Simulation summary

## Ba3O6Sc2 (I4/mmm, No. 139)
r²SCAN results
phonon contribution to the Helmholtz free energy (T = 50 K): 49 meV per atom
phonon contribution to the Helmholtz free energy (T = 100 K): 47 meV per atom
phonon contribution to the Helmholtz free energy (T = 200 K): 33 meV per atom
phonon contribution to the Helmholtz free energy (T = 298 K): 11 meV per atom
phonon contribution to the Helmholtz free energy (T = 600 K): -97 meV per atom
phonon contribution to the Helmholtz free energy (T = 1000 K): -298 meV per atom

## MgP2 (P43212, No. 96)
r²SCAN results
phonon contribution to the Helmholtz free energy (T = 50 K): 50 meV per atom
phonon contribution to the Helmholtz free energy (T = 100 K): 48 meV per atom
phonon contribution to the Helmholtz free energy (T = 200 K): 37 meV per atom
phonon contribution to the Helmholtz free energy (T = 298 K): 16 meV per atom
phonon contribution to the Helmholtz free energy (T = 600 K): -86 meV per atom
phonon contribution to the Helmholtz free energy (T = 1000 K): -278 meV per atom